Calculated properties

We ran r2SCAN+D4, quasi-harmonic to first order on Ga₂SiS₂ [P-3m1] and found that its average linear CTE at 300 K (r2SCAN) is 7.9 10⁻⁶/K, its mean linear CTE (300–1000 K, r2SCAN) is 8.8 10⁻⁶/K, its thermodynamic Gruneisen parameter γth at T = 300 K from the r2SCAN meta-GGA is 0.41, its r2SCAN thermal pressure coefficient at 300 K is 0.69 MPa/K, its αa (300 K, r2SCAN) is 6.4 10⁻⁶/K and its αb (300 K, r2SCAN) is 6.4 10⁻⁶/K.